orthorhombic NiSbO2 [C2221] was studied in DFT-PBEsol, where its cell volume V (16 atoms) equals 212.8 Å³ and its volume per atom equals 13.30 Å³.
ZrTi2V2N5 [Immm] was studied in DFT-PBE, where its volume of the unit cell (Z = 2) equals 196.4 Å³.
Within DFT-HSE06, trigonal BaLaNi2Bi2 [P-3m1] is found to have a unit cell volume of 163.1 Å³ and a number of formula units Z of 1.
Within PBE+D3(BJ), hexagonal InGaTe2 [P63mc] is found to have a unit cell volume of 260.7 Å³ and a number of atoms in the cell of 8.
monoclinic NaAgTl2S2Se2 [C2] was studied in DFT-r2SCAN, where its conventional cell volume (16 atoms) equals 456.4 Å³.
monoclinic InGaP2 [Cm] was studied in DFT-HSE06, where its volume of the conventional unit cell (16 atoms) equals 366.6 Å³ and its volume per atom equals 22.91 Å³.
LiNbO3-type MgSiO3 was studied in DFT-PBEsol, where its conventional cell volume (hexagonal axes, Z = 6) equals 252.7 Å³.
monoclinic CsMo3Te6 [P21/m] was studied in r2SCAN+rVV10, where its cell volume V equals 653.4 Å³ and its number of formula units Z equals 2.